Computed values

With RPA+ on r2SCAN's orbitals, we obtain for Mn migration by the interstitial mechanism in GaP (zinc-blende, charge 0, unpaired electrons: 3) an E<sub>m</sub> (3D) of 0.61 eV.